PtAgCu₆ (P4/mmm)
functional: EAM (force field)
cell volume V (Z = 1): 102.0 Å³